Calculated properties

r²SCAN run on C2 Nb1 Zr1 (space group P4/mmm), at the lattice parameters of TiNbC2 finished: mean distance to the nearest neighbour = 2.204 Å, mean distance from the Zr site to its 6 nearest neighbours = 2.207 Å
HSE run on ordered Ge0.75Sn0.25Se0.5Te0.5 (space group P4mm), uniaxially strained by +1.6% along [110], zero transverse strain finished: mean distance to the nearest neighbour = 2.712 Å, shortest distance from Sn to its first shell of neighbours = 2.965 Å, longest distance from Sn to its first shell of neighbours = 3.149 Å
r²SCAN run on Cu1 Ga3 Sb2 Se2 (space group P-4m2), at the lattice parameters of CuGa3As2Se2 finished: mean distance to the nearest neighbour = 2.417 Å, mean distance from the Sb site to its 4 nearest neighbours = 2.513 Å
r²SCAN run on δ-tungsten mononitride (space group P-6m2), +1.8% shear deformation between [1-100] and [11-20] finished: mean distance to the nearest neighbour = 2.185 Å, shortest distance from W to its first shell of neighbours = 2.185 Å, longest distance from W to its first shell of neighbours = 2.198 Å
r²SCAN run on TaVTi4Ga2 (space group I4/mmm), +2% biaxial strain in the (001) plane, other dimensions held finished: mean distance to the nearest neighbour = 2.803 Å, shortest distance from Ga to its first shell of neighbours = 2.803 Å, longest distance from Ga to its first shell of neighbours = 3.050 Å
r²SCAN run on Al3BP4 (space group Amm2), on the lattice of Ga3BP4 finished: mean distance to the nearest neighbour = 2.175 Å, mean distance from the Al site to its 4 nearest neighbours = 2.329 Å
r²SCAN run on TaNi3 (space group R-3m), (0001) surface, 6.4 Å film finished: mean distance to the nearest neighbour = 2.529 Å, distance between the film's outermost nuclei = 4.221 Å, shortest distance between two atoms = 2.525 Å
r²SCAN+D3(BJ) run on Bi5 S2 Sb1 Te7 (space group Cm), freestanding sheet, 2 ML finished: mean distance to the nearest neighbour = 2.942 Å, height between the outermost atoms = 18.05 Å, mean spacing of the layers = 10.36 Å
r²SCAN+D3(BJ) run on Bi1 Ga1 S6 Sb2 (space group R3m), at the lattice parameters of BiInSb2S6 finished: mean distance to the nearest neighbour = 2.660 Å, mean distance from the Ga site to its 6 nearest neighbours = 2.611 Å
r²SCAN run on CuMoO4-III (space group P-1), +2% biaxial strain in the (001) plane, other dimensions held finished: mean distance to the nearest neighbour = 1.847 Å, shortest distance from Cu to its first shell of neighbours = 1.955 Å, longest distance from Cu to its first shell of neighbours = 2.004 Å